We ran r2SCAN on CaBi$_2$HfO$_6$ (space group R3) and found that its elastic constant (C11) is 137 GPa, its elastic constant (C12) is 93.1 GPa, its elastic constant (C13) is 29.6 GPa, its elastic constant (C33) is 92.5 GPa, its elastic constant (C44) is 28.7 GPa and its elastic constant (C14) is 12.4 GPa.
When Cu$_2$HfSe$_3$ (space group C2/m) is calculated with r2SCAN, the elastic constant (C11) is 111 GPa, the elastic constant (C12) is 35.2 GPa, the elastic constant (C13) is 33.1 GPa, the elastic constant (C22) is 117 GPa, the elastic constant (C23) is 36.3 GPa and the elastic constant (C33) is 79.0 GPa.
We ran r2SCAN+U on InGaVF$_6$ (space group P312) and found that its elastic constant (C11) is 78.3 GPa, its elastic constant (C12) is 47.0 GPa, its elastic constant (C13) is 26.4 GPa, its elastic constant (C33) is 40.6 GPa, its elastic constant (C44) is 10.1 GPa and its elastic constant (C15) is 3.2 GPa.
We ran r2SCAN on Sr$_3$GdRhO$_6$ (space group R$\bar{3}$c) and found that its elastic constant (C11) is 182 GPa, its elastic constant (C12) is 75.7 GPa, its elastic constant (C13) is 71.1 GPa, its elastic constant (C33) is 265 GPa, its elastic constant (C44) is 69.1 GPa and its elastic constant (C14) is 10.4 GPa.